Calculated properties

crystal & system & theory & remark & Seebeck coefficient S at T = 900 K and doping concentration 1e+18 cm⁻³ [uV/K] & Seebeck coefficient S at T = 900 K and doping concentration 1e+19 cm⁻³ [uV/K] & Seebeck coefficient S at T = 900 K and doping concentration 1e+20 cm⁻³ [uV/K] & Seebeck coefficient S at T = 900 K and doping concentration 1e+21 cm⁻³ [uV/K] \\
\hline
wurtzite copper hydride & negative charge carriers (e⁻) & r²SCAN+SOC & The undoped crystal's own electrons and holes change the coefficient by 10 μV/K or more up to 10¹⁸ per cm³ at 600 K and up to 10¹⁹ at 900 K, and the second set's often at heavier doping and lower temperature too. Those values hang on the gap, and on giving electrons and holes the same relaxation time. r2SCAN usually makes a gap too narrow. HSE06 gives these bands a gap of 1.46 eV & -172 & -401 & -240 & -81 \\